Computed values

formula  symmetry  method  lattice thermal conductivity at 300 K by Slack's formula [W/(m K)]
ordered Sc₀.₅In₀.₅N  No. 26  Slack's formula on r2SCAN's elastic constants  4.4
B₂MnNiO₆  No. 148  Slack's formula on r2SCAN+U's elastic constants  23.0